DFT results

## VPt2S6 in P-3m1, at 4 GPa
PBEsol+DMFT results
largest long-lived d-shell local moment in the paramagnetic state: 1.156 μ_B
largest unscreened (instantaneous) d-shell local moment: 2.041 μ_B
quasiparticle mass renormalisation: 1.990

## Al3Co4Nb2 in P-3m1
PBEsol+DMFT results
largest long-lived d-shell local moment in the paramagnetic state: 0.589 μ_B
largest unscreened (instantaneous) d-shell local moment: 1.720 μ_B
quasiparticle mass renormalisation: 1.784

## Ga5Mn2, (100)-cut slab, approx. thickness 9 Å, In instead of the outermost Ga
PBEsol+DMFT results
largest long-lived d-shell local moment in the paramagnetic state: 2.695 μ_B
largest unscreened (instantaneous) d-shell local moment: 3.076 μ_B

## W2VC2N in Amm2
PBEsol+DMFT results
largest long-lived d-shell local moment in the paramagnetic state: 0.046 μ_B
largest unscreened (instantaneous) d-shell local moment: 1.716 μ_B
quasiparticle mass renormalisation: 1.102

## Pd2Mo3V3 in R32
PBEsol+DMFT results
largest long-lived d-shell local moment in the paramagnetic state: 0.441 μ_B
largest unscreened (instantaneous) d-shell local moment: 1.925 μ_B
quasiparticle mass renormalisation: 1.371

## MnCoPtNi in Pmmm, +0.75% biaxial strain in the (001) plane
PBEsol+DMFT results
largest long-lived d-shell local moment in the paramagnetic state: 3.715 μ_B
largest unscreened (instantaneous) d-shell local moment: 3.851 μ_B

## Cu3N in Pm-3m, Ti_Cu, substituted fraction x = 1/24
PBEsol+DMFT results
largest long-lived d-shell local moment in the paramagnetic state: 1.048 μ_B
largest unscreened (instantaneous) d-shell local moment: 1.618 μ_B

## Au4Co3 in I4/mmm
PBEsol+DMFT results
largest long-lived d-shell local moment in the paramagnetic state: 1.702 μ_B
largest unscreened (instantaneous) d-shell local moment: 1.888 μ_B

## cubic ZnO2, Fe_Zn, doped with 25% iron
PBEsol+DMFT results
largest long-lived d-shell local moment in the paramagnetic state: 0.945 μ_B
largest unscreened (instantaneous) d-shell local moment: 1.936 μ_B

## TiHfK2S4 in P2/m
PBEsol+DMFT results
largest long-lived d-shell local moment in the paramagnetic state: 1.073 μ_B
largest unscreened (instantaneous) d-shell local moment: 1.761 μ_B
quasiparticle mass renormalisation: 2.083

## AuRh in I41/amd, lattice parameters set to RhPt values
PBEsol+DMFT results
largest long-lived d-shell local moment in the paramagnetic state: 0.297 μ_B
largest unscreened (instantaneous) d-shell local moment: 1.264 μ_B
quasiparticle mass renormalisation: 1.325